DFT results

At the r²SCAN level, Zr₃Cu₃C [Fd3̄m] shows a small-sphere absorption in water over the 400–700 nm range of 18 μm²/μm³ and a small-sphere absorption in water over the 700–1350 nm range of 5.2 μm²/μm³.
At the r²SCAN level, EuInN [P4/nmm] shows a small-sphere absorption in water over the 400–700 nm range of 34 μm²/μm³ and a small-sphere absorption in water over the 700–1350 nm range of 5.4 μm²/μm³.
At the r²SCAN level, AgTiS₂ [R3̄m] shows a small-sphere absorption in water over the 400–700 nm range of 16 μm²/μm³ and a small-sphere absorption in water over the 700–1350 nm range of 11 μm²/μm³.
According to r²SCAN, TmNi₂P₂ [I4/mmm] has a small-sphere absorption in water over the 400–700 nm range of 16 μm²/μm³ and a small-sphere absorption in water over the 700–1350 nm range of 6.0 μm²/μm³.
At the r²SCAN level, HfRh₅Ge [P4/mmm] shows a small-sphere absorption in water over the 400–700 nm range of 12 μm²/μm³ and a small-sphere absorption in water over the 700–1350 nm range of 4.7 μm²/μm³.
According to r²SCAN, RuRh₄Pd [P4/mmm] has a small-sphere absorption in water over the 400–700 nm range of 6.6 μm²/μm³ and a small-sphere absorption in water over the 700–1350 nm range of 1.4 μm²/μm³.
At the r²SCAN level, LaSc₂ [P3̄m1] shows a small-sphere absorption in water over the 400–700 nm range of 17 μm²/μm³ and a small-sphere absorption in water over the 700–1350 nm range of 4.0 μm²/μm³.
According to r²SCAN, ScPtZn₂ [Fm3̄m] has a small-sphere absorption in water over the 400–700 nm range of 20 μm²/μm³ and a small-sphere absorption in water over the 700–1350 nm range of 8.5 μm²/μm³.
According to r²SCAN+rVV10, La₄SbAsSe₂ [P2/m] has a small-sphere absorption in water over the 400–700 nm range of 10 μm²/μm³ and a small-sphere absorption in water over the 700–1350 nm range of 18 μm²/μm³.
At the r²SCAN level, Sc₂ZrAu₆ [C2/m] shows a small-sphere absorption in water over the 400–700 nm range of 16 μm²/μm³ and a small-sphere absorption in water over the 700–1350 nm range of 6.2 μm²/μm³.
At the r²SCAN level, HfTaAs [Pnma] shows a small-sphere absorption in water over the 400–700 nm range of 13 μm²/μm³ and a small-sphere absorption in water over the 700–1350 nm range of 4.9 μm²/μm³.
According to r²SCAN, Mn₂FeZn [P4mm] has a small-sphere absorption in water over the 400–700 nm range of 18 μm²/μm³ and a small-sphere absorption in water over the 700–1350 nm range of 4.3 μm²/μm³.
At the r²SCAN+rVV10 level, Sr2LaIr [Amm2] shows a small-sphere absorption in water over the 400–700 nm range of 26 μm²/μm³ and a small-sphere absorption in water over the 700–1350 nm range of 7.4 μm²/μm³.
According to r²SCAN, Nb₃C₂ [R3̄c] has a small-sphere absorption in water over the 400–700 nm range of 13 μm²/μm³ and a small-sphere absorption in water over the 700–1350 nm range of 4.1 μm²/μm³.
At the r²SCAN level, MnAu4Bi [P4/mmm] shows a small-sphere absorption in water over the 400–700 nm range of 17 μm²/μm³ and a small-sphere absorption in water over the 700–1350 nm range of 3.5 μm²/μm³.
According to r²SCAN, Na₂PdPtIn₄ [Amm2] has a small-sphere absorption in water over the 400–700 nm range of 22 μm²/μm³ and a small-sphere absorption in water over the 700–1350 nm range of 4.6 μm²/μm³.
At the r²SCAN level, CaY₂Al₂ [P4/mbm] shows a small-sphere absorption in water over the 400–700 nm range of 29 μm²/μm³ and a small-sphere absorption in water over the 700–1350 nm range of 5.2 μm²/μm³.
According to r²SCAN, Sr6Ag5In [Immm] has a small-sphere absorption in water over the 400–700 nm range of 34 μm²/μm³ and a small-sphere absorption in water over the 700–1350 nm range of 10 μm²/μm³.
At the r²SCAN level, potarite (PdHg) [P4/mmm] shows a small-sphere absorption in water over the 400–700 nm range of 22 μm²/μm³ and a small-sphere absorption in water over the 700–1350 nm range of 6.4 μm²/μm³.
At the r²SCAN level, Ti₃Si [I4/mmm] shows a small-sphere absorption in water over the 400–700 nm range of 14 μm²/μm³ and a small-sphere absorption in water over the 700–1350 nm range of 5.2 μm²/μm³.
According to r²SCAN, ZrCoAl₃ [Pnma] has a small-sphere absorption in water over the 400–700 nm range of 12 μm²/μm³ and a small-sphere absorption in water over the 700–1350 nm range of 6.4 μm²/μm³.
According to r²SCAN, Ca₂PdGa₁₂ [P4/mmm] has a small-sphere absorption in water over the 400–700 nm range of 10 μm²/μm³ and a small-sphere absorption in water over the 700–1350 nm range of 4.4 μm²/μm³.
At the r²SCAN level, dichromium carbide (Cr₂C) [Pnnm] shows a small-sphere absorption in water over the 400–700 nm range of 12 μm²/μm³ and a small-sphere absorption in water over the 700–1350 nm range of 3.3 μm²/μm³.
According to r²SCAN, SrAg₂Sn₂ [I4/mmm] has a small-sphere absorption in water over the 400–700 nm range of 26 μm²/μm³ and a small-sphere absorption in water over the 700–1350 nm range of 3.9 μm²/μm³.
According to r²SCAN, Li(O2)4 [R-3m] has a small-sphere absorption in water over the 400–700 nm range of 7.5 μm²/μm³ and a small-sphere absorption in water over the 700–1350 nm range of 18 μm²/μm³.
According to r²SCAN, LaRh₂GeBi [P4/nmm] has a small-sphere absorption in water over the 400–700 nm range of 19 μm²/μm³ and a small-sphere absorption in water over the 700–1350 nm range of 7.8 μm²/μm³.
At the r²SCAN level, Ba2Pd6InB [R-3m] shows a small-sphere absorption in water over the 400–700 nm range of 21 μm²/μm³ and a small-sphere absorption in water over the 700–1350 nm range of 7.5 μm²/μm³.
At the r²SCAN level, PdAg [P-6m2] shows a small-sphere absorption in water over the 400–700 nm range of 20 μm²/μm³ and a small-sphere absorption in water over the 700–1350 nm range of 6.0 μm²/μm³.
At the r²SCAN level, LaZrIr [P4/nmm] shows a small-sphere absorption in water over the 400–700 nm range of 14 μm²/μm³ and a small-sphere absorption in water over the 700–1350 nm range of 6.7 μm²/μm³.
According to r²SCAN, Ba4Al3Ge5 [P-6m2] has a small-sphere absorption in water over the 400–700 nm range of 14 μm²/μm³ and a small-sphere absorption in water over the 700–1350 nm range of 9.3 μm²/μm³.
At the r²SCAN level, CrAl₅ [R3̄c] shows a small-sphere absorption in water over the 400–700 nm range of 7.1 μm²/μm³ and a small-sphere absorption in water over the 700–1350 nm range of 2.5 μm²/μm³.
According to r²SCAN, ZrRh₃Si₂ [C2/m] has a small-sphere absorption in water over the 400–700 nm range of 14 μm²/μm³ and a small-sphere absorption in water over the 700–1350 nm range of 4.6 μm²/μm³.